Q: What does r²SCAN give for rock-salt cadmium monoxide?
A: The unit-cell volume (Z = 4) is 105.5 Å³.

Task: estimate the r2SCAN+D4 result for AlAs3In3P [#160].
Answer: unit cell volume (hexagonal axes, 24 atoms) 625.5 Å³

Task: estimate the r²SCAN result for GeNbPt [#186].
Answer: cell volume V 97.55 Å³ and number of formula units Z 2

Q: What does r2SCAN+rVV10 give for beta-gallium monotelluride?
A: The unit cell volume is 243.4 Å³ and the number of formula units Z is 4.